DFT results

Within r2SCAN+rVV10, CdSn2As2 [R-3m] is found to have a bulk modulus K of 59 GPa. Within DFT-r2SCAN, ThAg2 [P6/mmm, hexagonal] is found to have a bulk modulus K of 90 GPa. Within r2SCAN+rVV10, K2PuCl5 [Pnma, orthorhombic] is found to have a bulk modulus K of 24 GPa. Rb2TeO4 [I4/mmm, tetragonal] was studied in DFT-r2SCAN, where its bulk modulus K equals 66 GPa.